With DFT-r2SCAN, we obtain for YAg4Si2 in Cmmm a width of the photon-energy range with hyperbolic dispersion of 0.00 eV and an absorptive part ε2 of the interband dielectric function averaged from 800 to 2500 nm of 32.

With r2SCAN+U, we obtain for Co₁₀Ge₃O₁₆ in R-3m, #166 (remark: without LO-TO splitting) a highest-frequency Γ mode without LO–TO splitting of 739 cm^-1.

With r2SCAN+rVV10, we obtain for a film of SrF₂(110) (Fm-3m) on Sr₂Nb₂O₇(010) (Cmc2₁), fit 2 a work of separation of 0.638 J/m², a shortest interfacial contact distance of 2.45 Å and an interface dipole barrier of -0.958 eV.

With r2SCAN+rVV10, we obtain for P63/mmc NiSb(10-10) on Pnma NdBO3(100) a shortest interfacial contact distance of 2.21 Å and an interface dipole barrier of 1.16 eV.